r2SCAN gives NbOCl3 in Pna21 a cell volume of 502.0 Å³ and a number of atoms in the cell of 20.
PBE predicts that TlOF in P4/nmm, tetragonal has a volume of the conventional unit cell of 89.34 Å³ and a number of atoms in the cell of 6.
HSE06 gives VWP2 in P-3m1, trigonal a volume of the conventional unit cell (4 atoms) of 53.99 Å³ and a volume per atom of 13.50 Å³.
PBEsol predicts that Ti6GeTe2 in P-62m, hexagonal has a volume of the conventional unit cell (9 atoms) of 156.8 Å³.
PBE predicts that Au2PbS3 in Cc, monoclinic has a unit cell volume (Z = 4) of 841.7 Å³.
r2SCAN predicts that CoNi2Ge2 in Cmcm, orthorhombic has a unit cell volume of 976.8 Å³, a number of atoms in the cell of 80 and a volume per atom of 12.21 Å³.
r2SCAN predicts that NdNi2Bi2 in P4/nmm, tetragonal has a volume of the unit cell (10 atoms) of 215.9 Å³.
PBEsol predicts that Sr2AuSb in Fm-3m, cubic has a conventional cell volume of 467.8 Å³ and a number of atoms in the cell of 16.
r2SCAN gives Sc4Rh2PdAg in R-3m, rhombohedral a cell volume V (hexagonal axes) of 423.8 Å³ and a number of atoms in the cell of 24.
r2SCAN predicts that RuAg4Cu5 in P3m1, trigonal (remark: doubtful) has a conventional cell volume (10 atoms) of 142.2 Å³.
HSE06+D3(BJ) gives HfPt2S6 in C2/m, monoclinic a volume of the conventional unit cell of 348.4 Å³, a number of formula units Z of 2 and a volume per atom of 19.36 Å³.
r2SCAN+rVV10 gives shandite Rh3Sn2S2 a unit-cell volume (hexagonal axes) of 368.3 Å³, a number of formula units Z of 3 and a volume per atom of 17.54 Å³.
PBE+D3 gives Pd2Ga in Pnma a conventional cell volume of 173.3 Å³ and a number of atoms in the cell of 12.
MACE-MPA-0 (machine-learned potential) gives Pd3Si4 in R-3m, rhombohedral a cell volume (hexagonal axes) of 335.9 Å³ and a number of atoms in the cell of 21.
r2SCAN+rVV10 predicts that Y7ScO12 in C2/c, monoclinic has a cell volume V of 1154 Å³ and a number of formula units Z of 4.
r2SCAN+rVV10 predicts that corundum-type V2O3 in R-3c, rhombohedral has a volume of the conventional unit cell (hexagonal axes) of 297.9 Å³ and a number of formula units Z of 6.
MACE-MPA-0 (machine-learned potential) gives KGdS2 in R-3m, rhombohedral a cell volume (hexagonal axes) of 322.6 Å³, a number of atoms in the cell of 12 and a volume per atom of 26.88 Å³.
r2SCAN predicts that CdSn5S6 in C2/m, monoclinic has a unit-cell volume of 581.0 Å³, a number of atoms in the cell of 24 and a volume per atom of 24.21 Å³.
r2SCAN gives CaGa2S3Se in P1, triclinic a unit cell volume (7 atoms) of 170.0 Å³.
EAM (force field) gives Ti2AlAg in P4/mmm a cell volume (Z = 1) of 70.84 Å³.
PBE gives SrFe2HfO6 in P4/mmm, tetragonal a volume of the unit cell of 106.0 Å³, a number of atoms in the cell of 10 and a volume per atom of 10.60 Å³.
sX-LDA predicts that SbInF6 in R-3, rhombohedral (remark: doubtful: it relaxed to a cell whose proportions differ from the given one's by over 8%) has a volume of the conventional unit cell (hexagonal axes) of 427.6 Å³ and a number of atoms in the cell of 24.
r2SCAN gives chalcopyrite AgInTe2 a unit cell volume (Z = 4) of 544.9 Å³.
rev-vdW-DF2 gives Sn3SiC2 in P3m1 a cell volume (6 atoms) of 114.4 Å³.